According to r²SCAN, BiGdSO₂ (space group Cm) (remark: another spin order may be lower) has a magnetic moment of 7.0 μB per formula unit.
At the r²SCAN+U level, Ti2VO3(PO4) (space group P1) shows a total spin moment per formula unit of 0.00 μB.
According to r²SCAN, KCuC₂O₆ (space group R3̄) (remark: the magnetic order is undecided) has a total magnetic moment of 2.0 μB per formula unit.
According to r²SCAN, Ni₃Sc₂B₆ (space group Cmmm) has a net magnetic moment of 0.00 μB/formula unit.
At the r²SCAN+rVV10 level, Cu₃KO₂ (space group P3̄m1) shows a magnetic moment of 0.00 μB per formula unit.
According to GGA-PBEsol, RhCo3N (space group Pm-3m) has a net moment per formula unit of 5.68 μB.
At the revPBE+D3 level, fluorite EuF₂ shows a magnetic moment of 7.00 μB per formula unit.
According to r²SCAN, Fe₁₂Lu₂P₇ (space group P6̄) has a net magnetic moment of 0.00 μB per formula unit.
At the GGA-PBEsol level, TaVO₄ (space group P2/c) (remark: other calculations of this phase find no net moment) shows a magnetic moment of 2.00 μB/formula unit.
According to r²SCAN, ZrMgN₂ (space group Pmmn) has a magnetic moment of 0.00 μB/formula unit.
According to GGA-PBEsol, Zr₅CN₄ (space group R3̄m) has a magnetic moment of 0.00 μB per formula unit.
According to r²SCAN, Ir₂Rh (space group Immm) has a magnetic moment of 0.00 μB per formula unit.
At the DFT-LDA level, SnFe₂PbO₆ (space group P4/mmm) (remark: another spin order may be lower) shows a magnetic moment per formula unit of 6.72 μB.
At the HSE level, MnSi₂ (space group P6₄22) (remark: doubtful: the run may have ended in a false, metastable or unconverged electronic or spin state; another spin order may be lower) shows a net magnetic moment of 1.00 μB per formula unit.
According to r²SCAN, KCuFeF6 (space group P21/c) has a total magnetic moment per formula unit of 0.00 μB.
According to LAK, Mn3SnC (space group Pm-3m) (remark: other calculations of this phase find no net moment) has a net moment of 8.80 μB/formula unit.
According to r²SCAN, ScCr2Ga4 (space group I4/mmm) (remark: other calculations of this phase find no net moment) has a net magnetic moment of 1.39 μB/formula unit.
According to r²SCAN, HfMgRb₂O₂F₄ (space group P4/mmm) has a net magnetic moment of 0.00 μB/formula unit.
At the r²SCAN level, InCoV₄CaSi (space group C2/m) shows a total magnetic moment of 0.00 μB/formula unit.
According to r²SCAN, Sn₃SiO₅ (space group P2₁) has a magnetic moment per formula unit of 0.00 μB.
At the r²SCAN+rVV10 level, Hf₂CsN₃ (space group P6₃/mmc) shows a magnetic moment of 0.00 μB/formula unit.
According to r²SCAN, Sc₅SbSe₅ (space group Cm) has a net magnetic moment of 0.00 μB per formula unit.
According to r²SCAN+rVV10, matlockite (PbClF) (space group P4/nmm) has a net magnetic moment of 0.00 μB per formula unit.
According to PBEsol+SOC, VFeInBr₆ (space group P312) (remark: not the ground state) has a magnetic moment of 6.51 μB/formula unit.